First-principles data

formula	space group	system	theory	remark	result
zinc-blende ZnSe	-	Ti_i center	DD-RSH-CAM	further charges may be stable	zero phonon line (hole capture at charge +1) 2.30 eV; emission peak if radiative (hole capture at charge +1) 1.86 eV
orthorhombic BaAg2TiS4	I222	mobile holes (h⁺)	HSE06 with spin–orbit coupling	-	highest power factor over relaxation time (300 K) 2.6 ×10¹⁰ W/(m K² s); highest power factor over relaxation time (600 K) 7.0 ×10¹⁰ W/(m K² s); highest power factor over relaxation time (900 K) 12 ×10¹⁰ W/(m K² s)